Simulation summary

At the r²SCAN with HSE06 band edges level, interstitial H in monoclinic AlNbO4 [C2/m] shows a ZPL (h⁺ capture at q = 0) of 3.91 eV, a reorganisation energy λ for hole capture by a centre of charge 0 of 0.77 eV, a mean phonon energy E$_{ph}$ for capture of a hole by the 0 charge state of 106 meV, a lower bound on the Huang–Rhys factor S for hole capture in charge state 0 of 7.3, a classical activation energy for non-radiative capture of a hole by the defect with charge 0 of 3.21 eV and an emission maximum assuming radiative hole capture by a center of charge 0 of 3.14 eV.

According to G0W0 with spin-orbit coupling, Li$_{6}$Zr$_{2}$O$_{7}$ [C2/c, monoclinic] has a calculated band gap of 6.65 eV.

According to r²SCAN with HSE06 band edges, a vacancy on the oxygen sublattice in Sr$_{3}$B$_{6}$O$_{11}$F$_{2}$ [P2$_{1}$, monoclinic] (crystallographic site 2a located at 0.31, 0.02, 0.69) (remark: further charges may be stable) has a (+2/0) transition level above the valence band of 3.58 eV and a (+2/0) transition level below the conduction band of 3.66 eV.

At the r²SCAN level, hafnium diphosphide [I4/mcm, tetragonal] shows a calculated band gap of 0.00 eV.

At the r²SCAN+rVV10 level, C$_{15}$H$_{18}$N$_{4}$O$_{3}$ [P2$_{1}$, monoclinic] shows an average QTAIM charge of C of 0.30 e, an average QTAIM charge of H of 0.05 e, an average QTAIM charge of O of -1.19 e and an average QTAIM charge of N of -0.44 e.

According to r²SCAN, HfZr$_{2}$Rh [P4/mmm, tetragonal] has a resistivity–mean free path product along the worst axis of 12.3 ×10⁻¹⁶ Ω m².

According to AM05, TaNi [P4/mmm, tetragonal] has a formation energy per atom of -0.17 eV atom⁻¹.

According to r²SCAN+rVV10, KAuThTe3 [Cmcm] has a V$_{zz}$ at the K nucleus of -0.22 ×10²¹ V/m², an electric field gradient asymmetry η at the potassium nucleus of 0.25, a K quadrupolar coupling magnitude of 0.318 MHz, a highest-frequency K NQR line of 0.161 MHz, a V$_{zz}$ at the Th nucleus of 9.00 ×10²¹ V/m² and an electric field gradient asymmetry η at the thorium nucleus of 0.33.

At the LDA level, SiSeH$_{2}$ [Cm, monoclinic] shows a lowest optical phonon frequency at Γ (imaginary shown as negative) of 115.4 cm^-1.

According to r²SCAN with HSE06 band edges, a silicon-on-germanium antisite in Be$_{2}$GeSiAs$_{4}$ [I-4, tetragonal] (optimal growth conditions for forming the defect) has a midgap formation energy of 0.01 eV.

At the r²SCAN level, gamma-CuMoO4 [P-1] (at 600 K) shows an a-axis κ$_{ph}$ within one 100 nm crystallite of 1.9 W m⁻¹ K⁻¹, an intragranular κ$_{lat}$ along the b axis (grain size 100 nm) of 1.1 W m⁻¹ K⁻¹ and a κ$_{L}$ ∥ c (within one 100 nm grain) of 1.3 W m⁻¹ K⁻¹.

According to r²SCAN, Mn$_{2}$VSi [Fm-3m, cubic] has a bulk modulus of 255 GPa.

At the r²SCAN level, K$_{2}$ScSbTeS$_{3}$ [Pm, monoclinic] shows a mass per unit volume of 3.592 g cm⁻³, an average nearest-neighbor distance of 2.794 angstrom, a unit cell dimension a of 7.112 angstrom, a cell parameter along the b axis of 4.048 angstrom, a c-axis lattice parameter of 7.920 angstrom and a β angle of the conventional unit cell of 108.1 °.

According to HSE, RbK2Cu2F7 [I4/mmm] has a calculated band gap of 2.66 eV.

At the r²SCAN level, Na$_{5}$ReO$_{6}$ [C2/m, monoclinic] shows a single-crystal elastic constant C46 of -4.8 GPa.

According to r²SCAN, ZrReFe [Amm2, orthorhombic] has a total magnetic moment per atom of 0.00 μ_B/atom.